formula; symmetry; system; functional; result
NiZr2Sb4; #115; -; GGA-PBE; magnetization M 0.00 μB per atom
CaRbSb; #129; -; GGA-PBE; "crystallographic density D_x 3.28 g/cc; energy above the lowest-energy combination of other phases -97 meV per atom; cohesion energy 2.61 eV/atom"
FeCrScSi2; #129; double counting: fixed, kelvin: 600; PBEsol+DMFT at 600 K with a fixed double counting; smaller of the magnetic-ion shares of the valence and conduction band edge states in DMFT, taken as 0 when no gap exists or a wide band sets it 0.0 %
ordered Ga0.25Sc0.25In0.5N; #119; -; PET-OMat-S (machine-learned potential); average volume per atom 12.0 Å³/atom
CoTl2Br4; #11; -; r²SCAN+rVV10; "crystallographic density D_x 5.94 g/cc; energy above the lowest-energy combination of other phases 3 meV per atom; cohesion energy 3.05 eV/atom"
ReF5; I4/m; -; r²SCAN; "crystallographic density D_x 5.57 g/cc; energy above the lowest-energy combination of other phases 2 meV per atom; cohesion energy 4.28 eV/atom"
MnMg2LiH6; #225; -; HSE06; calculated energy band gap 3.79 eV
GaAl2N3; #71; -; GGA-PBE; average volume per atom 8.9 Å³/atom